First-principles data

Within DFT-r2SCAN, RuIr intermetallic (space group P-6m2, no. 187) is found to have a unit cell volume of 27.70 Å³, a number of atoms in the cell of 2 and a volume per atom of 13.85 Å³.

Within MACE-MPA-0 (machine-learned potential), La2Ag3Pd3Al4 (space group Amm2) is found to have a cell volume V of 472.0 Å³, a number of formula units Z of 2 and a volume per atom of 19.67 Å³.